DFT results

trigonal Cu2Mg2Sr3As4 [No. 164], V_{Mg} center / r2SCAN with HSE06 band edges (remark: further charges may be stable) / acceptor ionization energy (0/-) 0.02 eV / (0/-) acceptor level below the conduction band 0.98 eV / (-/2-) double acceptor level above the valence band 0.06 eV / (-/2-) double acceptor level below the conduction band 0.94 eV
hexagonal BN, W_{B} center / DD-RSH-CAM / acceptor ionization energy (0/-) 4.55 eV / (0/-) acceptor level below the conduction band 2.19 eV / (-/2-) double acceptor level above the valence band 6.15 eV / (-/2-) double acceptor level below the conduction band 0.59 eV
InGeTe3 [R-3], F on Te's site / DFT-HSE06 / (+/-) transition level above the valence band 0.83 eV / (+/-) transition level below the conduction band 0.32 eV
trigonal ordered Mg0.5Zn0.5O [No. 156], Zn_{i} center / r2SCAN with HSE06 band edges (remark: further charges may be stable) / (2+/+) double donor level above the valence band 3.23 eV
rhombohedral PtS2 [No. 166], Cl_{S} center / r2SCAN+rVV10 with HSE06 band edges / (+/0) donor level above the valence band 1.12 eV / donor ionization energy (+/0) 0.64 eV
monoclinic Ga2InAs3 [No. 9], V_{Ga} center, site 4a: 0.5 0.25 -0.0 / r2SCAN+rVV10 with HSE06 band edges / (+/3-) transition level above the valence band 0.60 eV / (+/3-) transition level below the conduction band 0.41 eV
monoclinic In2MoO10Te2 [No. 14], N_{O} center, crystallographic site 4e, x/a = 0.08, y/b = 0.05, z/c = 0.33 / r2SCAN+rVV10 with HSE06 band edges / (+/0) donor level above the valence band 0.07 eV / donor ionization energy (+/0) 3.85 eV / acceptor ionization energy (0/-) 1.50 eV / (0/-) acceptor level below the conduction band 2.42 eV
rhombohedral PdZnF6 [No. 148], F_{i} center / DFT-HSE06 / (+/0) donor level above the valence band 0.31 eV / donor ionization energy (+/0) 3.56 eV / acceptor ionization energy (0/-) 2.98 eV / (0/-) acceptor level below the conduction band 0.89 eV
Ag2HgSnSe4 [Pmn21], interstitial H / DFT-HSE06 / (+/0) donor level above the valence band 0.47 eV / donor ionization energy (+/0) 0.00 eV
monoclinic ZrO2 [No. 14], (Ca_{Zr}–Cl_{O}) defect complex / DFT-HSE06 (remark: the host may rearrange around Ca_Zr–Cl_O(+3); Ca_Zr–Cl_O(+3) may not be converged; the host may rearrange around Ca_Zr–Cl_O(+2); a lower state of Ca_Zr–Cl_O(+2) may be missing) / (3+/2+) triple donor level above the valence band 0.52 eV / (3+/2+) triple donor level below the conduction band 4.69 eV
sulvanite-type Cu3TaS4 [P-43m], N on S's site / DFT-HSE06 / acceptor ionization energy (0/-) 0.75 eV / (0/-) acceptor level below the conduction band 2.17 eV
olivine-type SnMg2S4, F_{S} center, 8d site (0.17, 0.5, 0.24) / r2SCAN with HSE06 band edges (remark: further charges may be stable) / (+/-) transition level above the valence band 1.89 eV / (+/-) transition level below the conduction band 1.35 eV
α-Al2O3, (C_{O}–Zr_{Al}) defect complex / PBE0 (remark: C_O–Zr_Al(+7) has rearranged away from the named sites; C_O–Zr_Al(+7) may not be converged; C_O–Zr_Al(+5) may not be converged; the host may rearrange around C_O–Zr_Al(+5); the host may rearrange around C_O–Zr_Al(+7)) / (7+/5+) transition level above the valence band 0.81 eV
cubic ordered Mg0.25Cd0.75Te [No. 215], Al_{Mg} center / r2SCAN+rVV10 with HSE06 band edges / (+/0) donor level above the valence band 1.98 eV / donor ionization energy (+/0) 0.02 eV
monoclinic AgLaCaTe3 [No. 11], Ca_{La} center / DFT-HSE06 / acceptor ionization energy (0/-) 0.03 eV / (0/-) acceptor level below the conduction band 1.22 eV
4H-SiC, (As_{Si}–F_{i}) defect complex / DFT-HSE06 / (2+/0) transition level above the valence band 0.50 eV / (2+/0) transition level below the conduction band 2.64 eV
monoclinic NdSO5H [No. 14], Ca_{Nd} center / DD-RSH-CAM (remark: further charges may be stable; 4f levels left out) / acceptor ionization energy (0/-) 2.73 eV / (0/-) acceptor level below the conduction band 6.88 eV
orthorhombic Ca4As3 [No. 55], N_{As} center, 8i position, fractional coordinates 0.16, 0.18, 0.23 / r2SCAN+rVV10 with HSE06 band edges (remark: further charges may be stable) / (2+/0) transition level above the valence band 0.22 eV / (2+/0) transition level below the conduction band 0.90 eV / acceptor ionization energy (0/-) 1.05 eV / (0/-) acceptor level below the conduction band 0.07 eV
amorphous gallium-oxygen (40 at.% Ga and 60 at.% O), Au_{Ga} center, avg. over sites / DFT-HSE06 (remark: this method failed its lab check; a learned potential made the glass) / (+/0) donor level above the valence band 1.04 eV / donor ionization energy (+/0) 2.71 eV / acceptor ionization energy (0/-) 2.63 eV / (0/-) acceptor level below the conduction band 1.11 eV / (-/2-) double acceptor level above the valence band 2.69 eV / (-/2-) double acceptor level below the conduction band 1.06 eV
tetragonal ordered Hf0.5Ti0.5O2 [No. 88], H_{i} center / r2SCAN with HSE06 band edges / (+/0) donor level above the valence band 3.88 eV / donor ionization energy (+/0) 1.09 eV
tetragonal SiO2 [No. 122], Al_{Si} center / r2SCAN with HSE06 band edges (remark: further charges may be stable) / acceptor ionization energy (0/-) 2.98 eV / (0/-) acceptor level below the conduction band 4.73 eV
InP, (S_{P}–H_{i}) defect complex / DFT-HSE06 / (2+/0) transition level above the valence band 0.83 eV / (2+/0) transition level below the conduction band 0.52 eV
cubic Y2O3, V_{Y} center / DFT-r2SCAN (remark: the host may rearrange around v_Y(+1)) / (+/0) donor level above the valence band 0.30 eV
Hf3N4 [C2/m], Sc on Hf's site, site 4i at 0.23 0 0.73 / r2SCAN with HSE06 band edges / acceptor ionization energy (0/-) 0.01 eV / (0/-) acceptor level below the conduction band 1.88 eV